pyrochlore yttrium hafnate was studied in r2SCAN meta-GGA, where its volume of the conventional unit cell equals 1143 Å³ and its number of atoms in the cell equals 88.
Within MACE-MPA-0 (machine-learned potential), W2TaVC4 (R-3m) is found to have a volume of the conventional unit cell (hexagonal axes, 24 atoms) of 245.8 Å³.